First-principles data

r2SCAN+rVV10 with HSE06 band edges predicts that the PbSe(110) (Fm-3m)/InTaO4(110) (P2/c) heterojunction has a valence-band edge of the film above that of the substrate of 3.34 eV.
DFT-r2SCAN predicts that cubic Zr4Sb3 (#220) has a 4d-projected electron count per Zr site in the occupied bands of 3.2, a Zr 4d-band center vs. EF (occupied states) of -2.23 eV, a 5s-projected electron count per Sb site in the occupied bands of 1.5, a Sb 5s-band center vs. EF (occupied states) of -10.33 eV, a 5p-projected electron count per Sb site in the occupied bands of 3.6 and a Sb 5p-band center vs. EF (occupied states) of -3.69 eV.